| compound | space group | case | functional | remark | result |
|---|---|---|---|---|---|
| amorphous Zr0.7Al0.3O1.13N0.48 on 4H-SiC | - | - | r2SCAN with hybrid band edges | a learned potential made the glass | hole barrier 1.19 eV |
| AlF3 | P4/nmm, no. 129 | fluorine self-interstitial | r2SCAN with HSE06 band edges | - | unpaired electrons (charge 0) 1; unpaired electrons (charge -1) 0.00 |